When dibasic lead sulfate (Pb3SO6) (space group P2_1/m) is calculated with LDA, the cell volume V is 308.1 Å³, the number of formula units Z is 2 and the volume per atom is 15.41 Å³.

We ran r2SCAN+rVV10 on LaFe (space group Fmmm) and found that its cell volume is 417.3 Å³ and its number of formula units Z is 8.

When Cu3VSe4 (space group P-43m) is calculated with r2SCAN+rVV10, the unit cell volume (8 atoms) is 169.4 Å³ and the volume per atom is 21.17 Å³.

We ran SevenNet-0 (machine-learned potential) on hexagonal GeO2 and found that its cell volume (Z = 3) is 128.9 Å³.

When Li2FeNi3O8 (space group R-3m) is calculated with PBE (remark: doubtful), the cell volume (hexagonal axes, 42 atoms) is 400.2 Å³.

When B3N2P (space group Imm2) is calculated with PBE+D3, the volume of the unit cell (12 atoms) is 92.61 Å³.

We ran PBEsol on Hf3ZrO8 (space group P-4m2) and found that its cell volume is 130.4 Å³, its number of formula units Z is 1 and its volume per atom is 10.87 Å³.

We ran PET-OMat-S (machine-learned potential) on Hf2Nb2TiC5 (space group I4mm) and found that its volume of the conventional unit cell is 232.7 Å³ and its number of atoms in the cell is 20.

When NiRu (space group P4/mmm) is calculated with PET-OMat-S (machine-learned potential), the cell volume V (Z = 1) is 24.67 Å³ and the volume per atom is 12.33 Å³.

When BaCaIr2Si2 (space group P4mm) is calculated with r2SCAN+rVV10, the unit cell volume is 140.9 Å³ and the number of formula units Z is 1.

We ran PBEsol on Ti3RuOs2 (space group P-3m1) and found that its cell volume V (6 atoms) is 85.60 Å³.

We ran r²SCAN on B31 NiSi and found that its unit-cell volume is 95.12 Å³, its number of formula units Z is 4 and its volume per atom is 11.89 Å³.

We ran PBEsol on TaMo7 (space group R-3m) and found that its unit cell volume (hexagonal axes) is 373.7 Å³, its number of formula units Z is 3 and its volume per atom is 15.57 Å³.

When NbAu2 (space group Cmmm) is calculated with BEEF-vdW, the volume of the conventional unit cell is 107.2 Å³ and the number of atoms in the cell is 6.

When SnAs2 (space group Pa-3) is calculated with r2SCAN+rVV10, the volume of the conventional unit cell is 286.3 Å³, the number of atoms in the cell is 12 and the volume per atom is 23.86 Å³.

When CuCNTe (space group R3m) is calculated with PBE+D3, the cell volume V (hexagonal axes) is 282.5 Å³ and the number of formula units Z is 3.

When Sr8Bi3SbO18 (space group P-1) is calculated with r²SCAN, the unit-cell volume (Z = 2) is 910.2 Å³.

We ran r²SCAN on La2Ni2Ga (space group Cmmm) and found that its cell volume V (10 atoms) is 215.0 Å³ and its volume per atom is 21.50 Å³.

We ran r²SCAN on CoVSi2 (space group Pmmm) and found that its cell volume V is 45.91 Å³ and its number of formula units Z is 1.

When MgZn3O4 (space group Pmmm) is calculated with PBEsol, the cell volume is 77.28 Å³, the number of formula units Z is 1 and the volume per atom is 9.660 Å³.

When B2 TiRu (space group Pm-3m) is calculated with PBE, the volume of the conventional unit cell is 29.23 Å³, the number of formula units Z is 1 and the volume per atom is 14.62 Å³.

We ran PBE on Cr6Co6B (space group Fd-3m) and found that its conventional cell volume is 1119 Å³, its number of formula units Z is 8 and its volume per atom is 10.76 Å³.

When Ra3BaCo4O12 (space group Pmm2) is calculated with r2SCAN+U, the volume of the unit cell is 276.8 Å³, the number of atoms in the cell is 20 and the volume per atom is 13.84 Å³.

We ran r²SCAN on Mn3Fe (space group Pm-3n) and found that its unit cell volume is 106.0 Å³, its number of formula units Z is 2 and its volume per atom is 13.25 Å³.